Calculated properties

ordered Cd0.25Zn0.75O (space group P3m1) was studied in r2SCAN, where its vib. free energy (50 K) equals 55 meV per atom, its vib. free energy (100 K) equals 52 meV per atom, its vib. free energy (200 K) equals 39 meV per atom, its vib. free energy (298 K) equals 18 meV per atom, its vib. free energy (600 K) equals -84 meV per atom and its vib. free energy (1000 K) equals -277 meV per atom.

Within r²SCAN+rVV10, a tetragonal ThOS(001)/cubic ZrOS(100) stack is found to have a work of separation of 1.61 J/m2, a minimum interfacial distance of 2.45 Å and a potential step due to the interface dipole of -0.95 eV.

LaRhIn (space group P-62m) was studied in r2SCAN, where its La root mean square displacement (1D RMSD) at 0 K equals 0.039 Å, its Rh root mean square displacement (1D RMSD) at 0 K equals 0.046 Å and its In root mean square displacement (1D RMSD) at 0 K equals 0.040 Å.

Within r2SCAN, Hf2S (dihafnium sulfide) (space group P6_3/mmc) is found to have an intraband plasma frequency of 3.00 eV, a root-mean-square Fermi velocity of 4.22 ×10⁵ m/s, a ρ0λ product of 24.7 ×10⁻¹⁶ Ω m², a minimum plasma energy ħω_p of 2.98 eV, a largest principal plasma frequency of 3.03 eV and a ρ × λ (best axis) of 23.9 ×10⁻¹⁶ Ω m².

Within r²SCAN+rVV10, a zinc-blende ZnTe(110)/TiO2(101) [I4_1/amd] stack is found to have a work of separation of 0.234 J/m2, a minimum interfacial distance of 2.84 Å and a potential step due to the interface dipole of -0.283 eV.

Hf4Pd2In5 (space group P2/m) was studied in r2SCAN, where its principal EFG component Vzz at the Pd site equals -7.94 ×10²¹ V/m², its Pd-site field-gradient asymmetry parameter equals 0.79, its magnitude of the Pd quadrupole coupling constant equals 127 MHz and its highest NQR transition frequency for Pd equals 34.7 MHz.

Within PET-OMAD-S (machine-learned potential), Si3Ge6C (space group R3m) is found to have an E_form of 0.22 eV/atom.

Within PBEsol+DMFT, ordered Hf0.5Zr0.5TiVRu (space group P-4m2) (remark: not the ground state) is found to have a largest persistent d-electron local moment in the paramagnet of 1.978 Bohr magnetons and a maximum equal-time d-shell moment of 2.573 Bohr magnetons.

Within HSE06, K4TiO4 (space group P-1) is found to have a calculated electronic band gap of 4.71 eV.

La3MnAlSe7 (space group P6_3) was studied in r²SCAN+rVV10, where its average electron effective mass equals 5.40 mₑ.

Within r²SCAN+D4, ordered Ge0.5Si0.5As (space group P3m1) is found to have a K0 of 35 GPa.

Within r²SCAN+U, Cs2NaMo3F12 (space group R-3m) is found to have a basal-plane hole effective mass of 5.0 mₑ and a mh* (∥ c) of 36 mₑ.